Computed values

Within r2SCAN+rVV10 with HSE06 band edges, F-43m GaAs(111)B on P-3m1 Pr2O3(0001) (remark: 4f levels left out) is found to have a valence offset (film less substrate) of 2.77 eV and a conduction offset (film less substrate) of -1.12 eV.
KAlS₂ [C2/c] was studied in HSE06, where its volume equals 27.6 Å³ per atom.